Computed values

compound  space group  functional  result
trigonal Al₃CuPt  P3m1, #156  GGA-PBE  cell volume 78.90 Å³; number of formula units Z 1
hexagonal Hf₂Se  P6₃/mmc, #194  BEEF-vdW  cell volume V (6 atoms) 126.5 Å³